crystal & symmetry & method & remark & magnetic moment [μB/formula unit] \\
\hline
monoclinic lithium copper iron oxide (Li$_{5}$Cu$_{2}$Fe$_{5}$O$_{12}$) & C2, no. 5 & r2SCAN+U+rVV10 & - & 0.00 \\
tetragonal intermetallic NaMg$_{3}$In$_{4}$ & P4/mmm, no. 123 & r2SCAN meta-GGA & - & 0.00 \\
Fe4Ir2GaGe & P-4m2 & PBEsol+SOC & - & 9.84 \\
Fe5GaSn2 & P4/mmm & OFR2 & another spin order may be lower & 10.29 \\